{"compound": "MoReS4", "space_group": "Pmma", "method": "PBE+D3(BJ)", "unit cell volume (Z = 2) [Å³]": 204.2, "volume per atom [Å³]": 17.02}
{"compound": "As4Ga5Sb", "space_group": "Imm2", "method": "PET-OMat-S (machine-learned potential)", "unit cell volume (20 atoms) [Å³]": 499.8, "volume per atom [Å³]": 24.99}
{"compound": "PtRh2RuV4", "space_group": "Pm", "method": "r2SCAN meta-GGA", "unit cell volume [Å³]": 108.9, "number of atoms in the cell": 8}
{"compound": "YRe2SiC", "space_group": "Cmcm", "method": "GGA-PBEsol", "cell volume (Z = 4) [Å³]": 305.4}
{"compound": "BaS2Sn", "space_group": "P21/c", "method": "PET-OMat-S (machine-learned potential)", "cell volume [Å³]": 496.1, "number of formula units Z": 4}
{"compound": "CSiSn3", "space_group": "Ima2", "method": "PET-OMAD-S (machine-learned potential)", "cell volume V [Å³]": 404.0, "number of formula units Z": 4}
{"compound": "BiTl", "space_group": "Pm-3m", "method": "SevenNet-0 (machine-learned potential)", "unit cell volume [Å³]": 63.55, "number of formula units Z": 1, "volume per atom [Å³]": 31.77}
{"compound": "SiP (silicon phosphide)", "space_group": "R3m", "method": "r²SCAN+D3(BJ)", "volume of the conventional unit cell (hexagonal axes) [Å³]": 243.0, "number of formula units Z": 6}
{"compound": "Ga4TaW2", "space_group": "C2/m", "method": "r2SCAN meta-GGA", "remark": "doubtful: a label or description may not fit the structure that was computed", "unit-cell volume (14 atoms) [Å³]": 217.1, "volume per atom [Å³]": 15.51}
{"compound": "CsBr2", "space_group": "C2/m", "method": "CAM-B3LYP", "volume of the unit cell (12 atoms) [Å³]": 596.4}
{"compound": "NiO (nickel oxide)", "space_group": "R-3m", "method": "LDA+U", "unit cell volume (hexagonal axes, Z = 3) [Å³]": 51.79}
{"compound": "MnZnZr2", "space_group": "P4/mmm", "method": "mBEEF", "volume of the unit cell [Å³]": 68.16, "number of formula units Z": 1, "volume per atom [Å³]": 17.04}
{"compound": "SnC", "space_group": "P63/mmc", "method": "DFT-LDA", "unit cell volume (4 atoms) [Å³]": 78.36}
{"compound": "Ag2Cl6NaNi", "space_group": "P1", "method": "r²SCAN+U", "unit cell volume (Z = 1) [Å³]": 224.0, "volume per atom [Å³]": 22.40}
{"compound": "B4CO4", "space_group": "I-4", "method": "GGA-PBEsol", "conventional cell volume (18 atoms) [Å³]": 119.7, "volume per atom [Å³]": 6.651}
{"compound": "AlInOY4", "space_group": "Cmcm", "method": "r2SCAN meta-GGA", "cell volume V (Z = 4) [Å³]": 691.3}